At the r2SCAN shifted to the HSE06 gap level, tetragonal yttrium oxyfluoride shows an onset of direct absorption at 1 per μm of 6.74 eV, a calculated onset above band gap of 0.29 eV, an onset of direct absorption at 10 per μm of 7.66 eV, a direct absorption at 589 nm of 0.00 per μm and an efficiency of an ideal solar cell 0.5 μm thick by direct absorption of 0.0 %. At the r2SCAN level, monoclinic LiRhF₅ in #15 shows a volume of 12 Å³/atom. At the r2SCAN+rVV10 level, a film of tetragonal NbTe₄(100) on cubic GaN(110) shows a shortest distance across of 2.14 Å and an interface dipole of -0.425 eV. According to r2SCAN, tetragonal Mg₂VRh₅B₂(310) surface in #127 (outermost layer Mg, subsurface Mg and B) has a work function of 4.5 eV. At the HSE06 level, orthorhombic Y₅SbBi₄ in #71 shows a volume of 31 Å³/atom. At the PBEsol+DMFT level, tetragonal TaMnRh₆ in #123 shows a largest lasting moment of a d shell in the paramagnet of 3.671 μB and a largest instantaneous moment of a d shell of 3.832 μB. At the r2SCAN level, orthorhombic Nb₆Si₅ in #72 shows a spin polarisation of the current, negative for the minority spin of 0.00 %, a lowest plasma frequency of any direction of 2.01 eV, a highest plasma frequency of any direction of 2.94 eV, a resistivity times mean free path of 23.6 10⁻¹⁶ Ω m², a resistivity times mean free path, along the best axis of 18.9 10⁻¹⁶ Ω m² and a resistivity times mean free path, along the worst axis of 33.0 10⁻¹⁶ Ω m². At the r2SCAN level, WCr8 in I4/mmm shows a mean Bader basin volume (W) of 18.0 Å³ and a mean Bader basin volume (Cr) of 12.6 Å³. According to vdW-DF-C09, orthorhombic Ca₆Ir₆AlGa₂ in #71 (remark: doubtful: it includes the strain energy of another functional's geometry) has an energy of mixing from Ca2Ir2Ga and Ca2Ir2Al in the Immm structure of -0.406 meV/atom. At the HSE06 level, orthorhombic Ba₂Cu₃O₅(010) surface in #71 (film 3.9 angstroms in thickness) (remark: doubtful: it includes the strain energy of another functional's geometry) shows a surface energy of 0.5 J/m2. According to r2SCAN0, tetragonal Mg₂Ge₅ZnO₈ in #99 has a calculated band gap of 2.2 eV. According to r2SCAN+U, rhombohedral Ni₅O₄(SO₄) in #166 has a largest atomic moment of 1.66 μB, a magnetisation of 0.00 T and a lead of parallel spins over the best other order of -83.9 meV per magnetic atom. At the PET-OMAD-S (machine-learned potential) level, monoclinic La₄SbP₂S in #10 shows a bulk modulus of 70 GPa. At the r2SCAN level, tetragonal MnCu₅Ga₂ in #123 shows a plasma frequency of 5.48 eV, a rms Fermi velocity of 7.81 ×10⁵ m/s, a resistivity times mean free path of 13.6 ×10⁻¹⁶ Ω m², a lowest plasma frequency of 3.63 eV, a highest plasma frequency of 6.20 eV and a resistivity times mean free path along best axis of 10.9 ×10⁻¹⁶ Ω m². At the r2SCAN level, Zn3Be3Se4S2 in P1 shows a bulk modulus of 76 GPa. At the r2SCAN level, trigonal Ba₃MgSn₂O₉ in #164 shows a resistivity times mean free path along worst axis of 84.0 ×10⁻¹⁶ Ω m² and a spin polarisation of current of -100 %. According to r2SCAN, Hf2CuGa3 in R-3m has a states at the Fermi level of 0.51 per eV per atom. According to r2SCAN, trigonal Ag₇Ga₂ in #164 (+1% [0001] uniaxial strain) has a density of states within about 0.2 eV of the Fermi level of 0.261 states/eV per atom, an energy relative to the unstrained cell of 0.566 meV/atom and a uniaxial stress, positive in tension of 0.981 GPa. At the HSE06 level, the (In_{Ga} + Mn_{Ga}) complex in wurtzite gallium nitride in #186 shows a transition level above valence band (+2/+1) of 0.42 eV, a transition level below conduction band (+2/+1) of 2.77 eV, a transition level above valence band (+1/0) of 0.86 eV, a transition level below conduction band (+1/0) of 2.34 eV, a transition level above valence band (0/-1) of 1.75 eV and a transition level below conduction band (0/-1) of 1.45 eV. At the HSE06 level, orthorhombic SrBi₂S₄ in #63 shows a calculated least direct gap of 1.56 eV, a calculated band gap with spin-orbit coupling of 0.73 eV and a calculated least direct gap with spin-orbit coupling of 0.73 eV. At the r2SCAN+rVV10 level, C4H6CdO2S4 in C2/c shows a shear modulus of 9.8 GPa, a Young's modulus of 24.8 GPa, a Poisson ratio of 0.26, a density of 2.47 g/cm³, a hydrostatic bulk modulus of 16.9 GPa and a universal anisotropy index of 0.81. At the rVV10 level, monoclinic C₁₀H₈As₃O₆V in #5 (remark: doubtful) shows a hole mass (harmonic mean over directions) of 4.238 m_e. According to r2SCAN shifted to the HSE06 gap, monoclinic ordered Rb₁.₅K₀.₅F₃ in #12 has an onset of direct absorption at 1 per μm of 3.17 eV, a calculated onset above band gap of 0.21 eV, an onset of direct absorption at 10 per μm of 4.52 eV, a direct absorption at 589 nm of 0.00 per μm and an efficiency of an ideal solar cell 0.5 μm thick by direct absorption of 1.6 %. At the r2SCAN level, rhombohedral Sc₂ZrNbN₄ in #166 shows a volume of 11 Å³/atom.